Computed values

crystal & symmetry & system & method & remark & result \\
\hline
non-crystalline InGaZnO$_{4}$ & - & C interstitial, mean over sites & HSE06 hybrid DFT & this method failed its lab check; a learned potential made the glass; only 2 of 6 sites gave a value & (2+/1+) CTL above the VBM 3.02 eV; (2+/1+) CTL below the CBM -0.42 eV; (1+/0) CTL above the VBM 2.30 eV; (1+/0) CTL below the CBM 0.30 eV; (0/1-) CTL above the VBM 3.63 eV; (0/1-) CTL below the CBM -0.89 eV \\
Bi$_{2}$In$_{9}$Y$_{6}$La$_{3}$Te$_{16}$ & P1 & close pair & PET-OMat-S (machine-learned potential) & - & defect–defect interaction energy (negative if attractive) 0.135 eV \\
Ir$_{6}$SrSiAs$_{3}$ & P$\bar{6}$m2 & neutral Ir vacancy (10-fold site), 33-atom cell & r2SCAN meta-GGA & - & electronic density of states near the Fermi level (within about 0.4 eV) 0.379 states/eV per atom \\
FeTiSi$_{2}$ & Pbam & - & r2SCAN meta-GGA & - & closest Fe–Si contact distance 2.28 Å; closest Ti–Si contact distance 2.57 Å \\
La2ZnBi4 & P-4m2 & - & r2SCAN+rVV10 & - & partial DOS of La 5d states at E$_{F}$ per eV and La atom 0.19; partial DOS of La 4f states at E$_{F}$ per eV and La atom 0.092; partial DOS of Zn 3d states at E$_{F}$ per eV and Zn atom 0.007; partial DOS of Bi 6s states at E$_{F}$ per eV and Bi atom 0.021; partial DOS of Bi 6p states at E$_{F}$ per eV and Bi atom 0.38 \\
FeTi$_{4}$ & I4/m & - & HSE06 hybrid DFT & - & frequency of the lowest Γ-point optical mode (negative values denote imaginary frequencies) -67.11 cm^-1 \\
MnSrF$_{6}$(10$\bar{1}$0) & R$\bar{3}$m & terminated by F over 2 F and SrMn, from the bulk band edges & HSE06 hybrid DFT & - & CBM depth below vacuum 5.80 eV \\
MnSr$_{2}$N$_{2}$ & C2/m & - & r2SCAN with spin–orbit coupling & - & m$_{orb}$(Mn) for M ∥ b -0.016 μB \\